First-principles data

| formula | space group | theory | result |
|---|---|---|---|
| ScAgTi2O6 | I-42m | PBEsol | cell volume 213.1 Å³; number of atoms in the cell 20 |
| Pb3Zr2Te7 | I4/mmm | PET-OMat-S (machine-learned potential) | cell volume (24 atoms) 835.1 Å³; volume per atom 34.79 Å³ |
| rutile ZnF2 | P42/mnm | PBE+D3 | cell volume (Z = 2) 71.76 Å³ |
| dicobalt silicide | P63/mmc | MACE-MPA-0 (machine-learned potential) | cell volume 64.89 Å³; number of atoms in the cell 6 |